Simulation summary

When Pd$_3$Pt$_4$Ge [I4/mmm] is calculated with r2SCAN, the nearest-neighbour Pd–Pt distance is 2.71 Å and the nearest-neighbour Pt–Ge distance is 2.71 Å.
When La$_2$O$_2$(SO$_4$) [C2/c] is calculated with r2SCAN, the F$_{vib}$ including zero-point energy at 50 K is 76 meV atom⁻¹, the F$_{vib}$ including zero-point energy at 100 K is 74 meV atom⁻¹, the F$_{vib}$ including zero-point energy at 200 K is 63 meV atom⁻¹, the F$_{vib}$ including zero-point energy at 298 K is 45 meV atom⁻¹, the F$_{vib}$ including zero-point energy at 600 K is -44 meV atom⁻¹ and the F$_{vib}$ including zero-point energy at 1000 K is -215 meV atom⁻¹.
When NiRhTeO$_6$ [P4$_2$nm] is calculated with r2SCAN+U, the nickel phonon band centre is 244 1/cm, the rhodium phonon band centre is 272 1/cm, the tellurium phonon band centre is 234 1/cm and the oxygen phonon band centre is 469 1/cm.
We ran r2SCAN on CaCu$_6$Si$_2$ [P4/mmm] and found that its V/N is 14.1 Å³/atom.